Simulation summary

| formula | symmetry | system | method | remark | result |
|---|---|---|---|---|---|
| SnHgRb2Te4 | I-42m | temperature: 600, bands: hse06, carriers: electrons, doping: 19 | phonons at Γ and the response to a field (r2SCAN) | - | relative permittivity εr (static, AMSET input) 11.3; effective polar optical phonon energy 14 meV |
| FeNbSi | Pnma | - | DFT (r2SCAN) | - | C44 128 GPa; C55 99.5 GPa; C66 161 GPa |
| V2BaO6 | Pbam | at the lattice parameters of BaNb2O6 | DFT (r2SCAN) | - | lowest Γ-point phonon frequency excluding acoustic modes (imaginary reported as negative) -487.5 cm⁻¹ |
| ordered Ta0.5Nb0.5Fe | P4/mmm | - | DFT (r2SCAN) | - | net spin moment 0.52 μB per atom |
| SnPtS2 | Pc | - | r2SCAN+rVV10 | - | mass per unit volume 7.41 g/cc; E_compound − E_competing phases 203 meV/atom; atomisation energy per atom 4.33 eV per atom |
| Sc4CoZn3 | P4/mmm | - | DFT (r2SCAN) | - | formation energy per atom -0.39 eV per atom |
| NpCuBaSe3 | P21/m | - | r2SCAN+rVV10 | - | dNN(Cu–Se) 2.46 angstrom; dNN(Np–Se) 2.88 angstrom; dNN(Ba–Se) 3.24 angstrom |
| AuGeP | C2 | - | r2SCAN with spin–orbit coupling | The undoped crystal's own electrons and holes change the coefficient by 10 μV/K or more up to 10¹⁸ per cm³ at 600 K and up to 10¹⁹ at 900 K, and the second set's often at heavier doping and lower temperature too. Those values hang on the gap, and on giving electrons and holes the same relaxation time. r2SCAN usually makes a gap too narrow. HSE06 gives these bands a gap of 0.57 eV | 300 K thermoelectric power (TEP) without doping 63 uV/K; 600 K thermoelectric power (TEP) without doping 57 uV/K; 900 K thermoelectric power (TEP) without doping 51 uV/K |